First-principles data

Hf2TiGa [P4/mmm] | r2SCAN | bulk modulus: 107 GPa
trigonal SrAs2O6 [P-31m, trigonal], Sr vacancy (V_Sr) | r2SCAN with HSE06 band edges (remark: further charges may be stable) | unpaired electrons (charge +4): 0.00 | unpaired electrons (charge +3): 1 | unpaired electrons (charge -2): 0.00
tetragonal BaZrN2 [I-42d, tetragonal] | r2SCAN | nearest neighbours (Zr–N): 2.08 Å | nearest neighbours (Ba–N): 2.76 Å
ZrPd4Zn3 [R-3m] | r2SCAN | elastic constant (C11): 220 GPa | elastic constant (C12): 130 GPa | elastic constant (C13): 111 GPa | elastic constant (C33): 246 GPa | elastic constant (C44): 18.1 GPa | elastic constant (C14): -25.5 GPa
Fr3Co2F7 [I4/mmm] | r2SCAN+U | magnetic moment: 0.00 μB/atom
monoclinic Li2CuO2 [C2/m, monoclinic] | r2SCAN | elastic constant (C44): 59.6 GPa | elastic constant (C55): 64.4 GPa | elastic constant (C66): 28.3 GPa | elastic constant (C15): 19.0 GPa | elastic constant (C25): -4.9 GPa | elastic constant (C35): 49.6 GPa
monoclinic AlGaS2Te [Cc, monoclinic] | r2SCAN+D4 | calculated band gap: 2.41 eV
1T-PdTe2, -1.5% strain applied along the [0001] axis | PET-OMat-S (machine-learned potential) (remark: without LO-TO splitting) | highest zone-center phonon: 179 cm-1
trigonal Mg2Au3Ga [P-3m1, trigonal] | r2SCAN | magnetic moment: 0.00 μB/atom
trigonal Ag7Al2 [P-3m1, trigonal] | r2SCAN | mean Bader charge (Ag): -0.31 e | mean Bader charge (Al): 1.07 e
scheelite ZrGeO4 | r2SCAN, quasi-harmonic to first order | thermal expansion along c at 300 K by r2SCAN: 7.4 10⁻⁶/K
amorphous Ta80Ni20 | r2SCAN (remark: a learned potential made the glass; some cells are partly ordered; not converged) | thermopower at 300 K: 3.0 μV/K
orthorhombic Y3GeO7 [C222_1, orthorhombic] | r2SCAN | shear modulus: 85.4 GPa | Young's modulus: 218 GPa | Poisson ratio: 0.27 | density: 5.41 g/cm³ | hydrostatic bulk modulus: 159 GPa | universal anisotropy index: 0.21
cubic LaPb3(100)/cubic AgCl(100) stack | r2SCAN+rVV10 (remark: this method failed a lab check: work of separation) | work of separation: 1.22 J/m²
PbSi3CGe3 [Pmm2], +1.2% biaxial strain in the (100) plane | GFN1-xTB (tight binding) | lowest optical phonon at the zone centre (negative if imaginary): 57.22 cm⁻¹
SrTiN2 [P4/nmm] | r2SCAN | elastic constant (C11): 196 GPa | elastic constant (C12): 162 GPa | elastic constant (C13): 71.8 GPa | elastic constant (C33): 194 GPa | elastic constant (C44): 58.0 GPa | elastic constant (C66): 135 GPa